DFT results

Within r2SCAN + SOC, the lanthanum niobium oxide LaNb7O12 in P21/c (remark: The undoped crystal's own electrons and holes change the coefficient by 10 μV/K or more up to 10¹⁹ per cm³ at 600 K and up to 10²⁰ at 900 K, and the second set's often at heavier doping and lower temperature too. Those values hang on the gap, and on giving electrons and holes the same relaxation time. r2SCAN usually makes a gap too narrow. In the DFT code and without spin-orbit coupling, HSE06 gives these bands a gap of 1.21 eV) is found to have an intrinsic Seebeck coefficient along the direction of highest electrical conductivity at 300 K of 31 μV K⁻¹, an intrinsic Seebeck coefficient along the direction of highest electrical conductivity at 600 K of 105 μV K⁻¹, an intrinsic Seebeck coefficient along the direction of highest electrical conductivity at 900 K of 76 μV K⁻¹, an undoped Seebeck coefficient along the second-best conducting direction at 300 K of 179 μV K⁻¹, an undoped Seebeck coefficient along the second-best conducting direction at 600 K of 63 μV K⁻¹ and an undoped Seebeck coefficient along the second-best conducting direction at 900 K of 21 μV K⁻¹.
Within HSE06 + SOC, the scandium osmium carbide Sc3OsC4 in C2/m is found to have a 300 K thermoelectric power (TEP) without doping of 12 μV K⁻¹, a 600 K thermoelectric power (TEP) without doping of 24 μV K⁻¹ and a 900 K thermoelectric power (TEP) without doping of 30 μV K⁻¹.
Within r2SCAN + SOC, AgInTe2 in P-4m2 (remark: The undoped crystal's own electrons and holes change the coefficient by 10 μV/K or more up to 10¹⁸ per cm³ at 300 K, up to 10¹⁹ at 600 K and up to 10²⁰ at 900 K, and the second set's often at heavier doping and lower temperature too. Those values, of which some even have their sign reversed, hang on the gap, and on giving electrons and holes the same relaxation time. r2SCAN usually makes a gap too narrow. HSE06 gives these bands a gap of 0.45 eV) is found to have an intrinsic Seebeck coefficient along the a axis at 300 K of -162 μV K⁻¹, an intrinsic Seebeck coefficient along the a axis at 600 K of -114 μV K⁻¹, an intrinsic Seebeck coefficient along the a axis at 900 K of -110 μV K⁻¹, a S_c (undoped, 300 K) of -169 μV K⁻¹, a S_c (undoped, 600 K) of -116 μV K⁻¹ and a S_c (undoped, 900 K) of -109 μV K⁻¹.
NbRhSi in Pnma was studied in r2SCAN + SOC (remark: The undoped crystal's own electrons and holes change the coefficient by 10 μV/K or more up to 10²¹ per cm³ at 300 K, up to 10²¹ at 600 K and up to 10²¹ at 900 K, and the second set's often at heavier doping and lower temperature too. Those values hang on the overlap, and on giving electrons and holes the same relaxation time. HSE06 gives these bands no gap), where its intrinsic Seebeck coefficient along the a axis at 300 K equals 15 μV K⁻¹, its intrinsic Seebeck coefficient along the a axis at 600 K equals 18 μV K⁻¹, its intrinsic Seebeck coefficient along the a axis at 900 K equals 15 μV K⁻¹, its thermoelectric power of the undoped crystal parallel to the b axis at 300 K equals 9 μV K⁻¹, its thermoelectric power of the undoped crystal parallel to the b axis at 600 K equals 6 μV K⁻¹ and its thermoelectric power of the undoped crystal parallel to the b axis at 900 K equals 3 μV K⁻¹.